{"compound": "VPt2N", "space_group": "R3m", "method": "r2SCAN meta-GGA", "enthalpy of formation [eV per atom]": -0.4}